DFT results

La$_3$Pd$_2$Ni$_7$ (space group C2/m) / DFT-PBEsol / density of electronic states g(E) within roughly 0.4 eV on either side of the Fermi level 0.775 states/eV per atom
La$_2$YSb$_2$ (space group P4/mbm) / hybrid DFT (HSE06) / density of electronic states g(E) within roughly 0.4 eV on either side of the Fermi level 0.694 states/eV per atom
Ba$_3$Ga$_2$Al$_3$ (space group P6$_3$/mmc), Li on the Ga site ($\mathrm{Li_{Ga}}$), 1/8 substitution / hybrid DFT (HSE06) / density of electronic states g(E) within roughly 0.4 eV on either side of the Fermi level 0.369 states/eV per atom
Y$_3$Zn$_4$Al$_7$ (space group C2/m), Mg on the Zn site ($\mathrm{Mg_{Zn}}$) (9-fold site), 1/12 substitution / DFT-PBEsol / density of electronic states g(E) within roughly 0.4 eV on either side of the Fermi level 0.362 states/eV per atom
Cu8In3Sn (space group P3m1), neutral Cu vacancy (site 3 of 4), 36-atom cell / DFT-PBEsol / density of electronic states g(E) within roughly 0.4 eV on either side of the Fermi level 0.280 states/eV per atom
Nb$_3$Mn$_7$FeIn (space group P3m1), Sc on the Nb site ($\mathrm{Sc_{Nb}}$) (next to 3 In, 12 Mn and 1 Nb), 1/9 substitution / HISS (remark: doubtful: the cells may differ in a second way, such as a distortion that only some of them made, so their differences needn't come from the stated change) / density of electronic states g(E) within roughly 0.4 eV on either side of the Fermi level 0.470 states/eV per atom
ZnAs$_4$ (space group P2$_1$/c) / BEEF-vdW (remark: doubtful: this method may have relaxed the cell to another structure than the given one) / density of electronic states g(E) within roughly 0.4 eV on either side of the Fermi level 0.088 states/eV per atom
Mn$_2$IrGa (space group P4/mmm) / DFT-PBEsol (remark: not the ground state; doubtful: the average over energy may be far from the value at the Fermi level itself, and can even change the other way) / density of electronic states g(E) within roughly 0.4 eV on either side of the Fermi level 0.873 states/eV per atom / spin polarization near E$_F$ 6.90 %